Calculated properties

r2SCAN predicts that SrFe2PN [Cmcm] has a convex hull distance ΔE_hull of 45 meV/atom, a cohesion energy of 4.56 eV/atom, a total density of states (TDOS) at E_F of 0.13 per eV per atom, a bare electronic specific heat coefficient γ of 1.50 mJ/(mol K²) and a calculated density of 5.60 g cm⁻³.